At the r2SCAN+rVV10 level, amorphous Te₇₀Ge₂₃Ag₇ (remark: a learned potential made the glass) shows a density of 5.827 g/cm³, a Young's modulus of 25.541 GPa, a mean coordination of 2.936, a mean bond length of 2.759 Å and a formation energy of 0.066 eV/atom.